DFT results

| Compound | Symmetry | Case | Method | Remark | Result |
|---|---|---|---|---|---|
| Ruddlesden–Popper Ba3Sn2O7 | - | - | HSE06 with spin-orbit coupling where it matters, over all directions | - | electron effective mass m* 0.38 m₀ |
| VNbW2O10 | P4mm | neutral V-on-W antisite, 28-atom cell | vdW-DF-cx | doubtful: the moment doesn't fit the electron count, so bands are partly filled on this k-mesh | total spin magnetic moment of the cell 1.25 μB; largest single-site spin moment (m_max) 0.673 μB |
| orthorhombic In3AsSe3 | Pmn21, No. 31 | CB electrons | r2SCAN with spin–orbit coupling | The undoped crystal's own electrons and holes change the coefficient by 10 μV/K or more up to 10¹⁸ per cm³ at 900 K, and the second set's often at heavier doping and lower temperature too. Those values hang on the gap, and on giving electrons and holes the same relaxation time. r2SCAN usually makes a gap too narrow. HSE06 gives these bands a gap of 1.01 eV | Seebeck coefficient S at T = 300 K and doping concentration 1e+18 cm⁻³ -218 μV/K; Seebeck coefficient S at T = 300 K and doping concentration 1e+19 cm⁻³ -75 μV/K; Seebeck coefficient S at T = 300 K and doping concentration 1e+20 cm⁻³ -22 μV/K |
| beta-AgBiSe2 | - | - | HSE06 with spin–orbit coupling | - | undoped Seebeck coefficient at 300 K 110 μV/K; undoped Seebeck coefficient at 600 K 119 μV/K; undoped Seebeck coefficient at 900 K 125 μV/K |
| P42/mbc PdSe(110) covered by Fm-3m Li2Se(111) | - | - | r2SCAN+rVV10 with HSE06 band edges | - | barrier height for electrons going from the substrate to the film 3.18 eV |
| triclinic Mn4Si5O15 | P-1, No. 2 | - | r2SCAN+U shifted to the HSE06 gap | - | index of refraction at 589 nm almost perpendicular to the ab-plane 1.80; index of refraction at 26° to the b-axis for a wavelength of 589 nm 1.81; n (λ = 589 nm, E at 30° to a) 1.84 |
| BiNiO(AsO4) | P-1 | - | r2SCAN+U | - | elastic constant C44 40.2 GPa; elastic constant C55 52.2 GPa; elastic constant C66 39.4 GPa; elastic constant C14 5.9 GPa; elastic constant C15 -1.1 GPa; elastic constant C16 11.0 GPa |
| monoclinic gadolinium ruthenium oxide GdRuO4 | C2/c, No. 15 | temp. 600 K | r2SCAN meta-GGA | - | upper cut-off frequency enclosing 50% of the integrated spectral thermal conductivity κ(ω) 65 cm^-1; upper cut-off frequency enclosing 90% of the integrated spectral thermal conductivity κ(ω) 358 cm^-1 |
| monoclinic Co-Pd-Ni compound Co4PdNi3 | C2/m, No. 12 | - | PET-OMat-S (machine-learned potential) | - | E_f 0.0 eV/atom |
| tetragonal copper mercury aluminum sulfide CuHg2AlS4 | I-4, No. 82 | - | TASK | - | theoretical difference between the minimum direct gap and the fundamental gap with the TASK functional 0.00 eV |
| monoclinic In2ZrBr2Cl4 | C2/m, No. 12 | - | r2SCAN+rVV10 | - | electron eff. mass (3° off the (100) normal) 1.4 m₀; electron effective mass along [010] 2.7 m₀; effective electron mass at 3° to the c direction 3.0 m₀ |
| rhombohedral Cr2S3 | R-3, No. 148 | - | r2SCAN shifted to the HSE06 gap | - | theoretical absorption edge offset above Eg 0.07 eV; threshold energy for direct absorption of 10 per micrometer 1.96 eV; direct absorption coefficient at 589 nm 16 per μm; ideal solar cell efficiency η (thickness L = 0.5 μm, direct absorption) 31.1 % |
| RbYNiCl6 | P312 | - | r2SCAN+U+rVV10 | - | E_f -2.0 eV/atom |
| Zr4NbNi5Sn5 | R3m | - | r2SCAN meta-GGA | - | unscreened Drude plasma frequency ħω_p 1.67 eV; lowest principal unscreened plasma frequency 0.98 eV; energy of the lowest-lying plasmon 15.54 eV; solar absorptance of an opaque sample 54 %; T_lum (film thickness 10 nm) 18 %; bandwidth of hyperbolic dispersion 0.00 eV |
| scheelite SrWO4 | I41/a | interstitial O | r2SCAN with HSE06 band edges | - | charge-state transition level (+/2+) referenced to the VBM 0.05 eV; charge-state transition level (+/2+) under the CBM 6.00 eV; charge-state transition level (0/+) referenced to the VBM 1.07 eV; charge-state transition level (0/+) under the CBM 4.97 eV; charge-state transition level (-/0) referenced to the VBM 3.00 eV; charge-state transition level (-/0) under the CBM 3.05 eV |
| KAg2NbBr8 | P-1 | - | r2SCAN+rVV10 | - | E(VB) − E(VB−1) 0.48 eV |